First-principles data

crystal  symmetry  functional  volume of the conventional unit cell (2 atoms) [Å³]  volume per atom [Å³]
CsCl-type RhMg  Pm-3m  SCAN  29.27  14.63